ZrV2O6F2 (space group C2/m) by HSE06 hybrid DFT → computed electronic band gap 4.2 eV